With r2SCAN+rVV10, we obtain for ZrNi3(10-10) deposited on SrCN2(01-12) a minimum atom–atom distance between film and substrate of 2.13 Å and an interfacial dipole of 1.51 eV.
With r2SCAN, we obtain for Ir1 Mo1 Ta1 V1 (F-43m) a DOS at the Fermi level (SOC included) of 0.78 per eV per atom.
Calculations on tin-119 Mössbauer spectra of Cu4 In1 Mn2 Sn1 (R-3m) with r2SCAN yield a Sn Mössbauer shift δ (w.r.t. CaSnO3 or SnO2) of 1.44 mm/s, a quadrupole splitting (QS) at the Sn site of -0.02 mm/s, a Vzz at the Sn nucleus of 0.20 ×10²¹ V/m² and a tin electric field gradient (EFG) asymmetry parameter of 0.00.
Calculations on Ag1 As4 Li3 Sr4 (I-42m) with SOGGA yield a S-wave velocity of the polycrystalline material of 2.594 km s⁻¹ and a θD from elastic constants of 301.3 K.